Simulation summary

* TlSe-type InGaTe2 in I4/mcm: G0W0@HSE06 with spin-orbit coupling E_inv (G0W0, negative for inverted bands) 1.56 eV, G₀W₀ margin of the topological class 1.56 eV